Compound	Space group	experiment	Functional	Result
tetragonal Zn$_{2}$CdMgO$_{4}$	P$\bar{4}$2m, no. 111	-	r²SCAN	density 5.370 g/cm³; mean distance to the nearest neighbour 2.003 Å; lattice constant a 4.697 Å; lattice constant c 4.645 Å; mean distance from the O site to its 4 nearest neighbours 2.030 Å
tetragonal Ga$_{7}$PtBa$_{2}$	P$\bar{4}$m2, no. 115	-	r²SCAN	density 7.22 g/cm³
orthorhombic ThRb$_{2}$O$_{3}$	Immm, no. 71	ThRb2O3 (cubic): density = 6.069 g/cm³ (theoretical (X-ray) density)	r2SCAN+rVV10	density 6.36 g/cm³; energy above competing phases 180 meV/atom; cohesive energy 5.35 eV/atom
Rb2GeO2S	C2/c	-	r2SCAN+rVV10	density 4.29 g/cm³; cohesive energy 4.11 eV/atom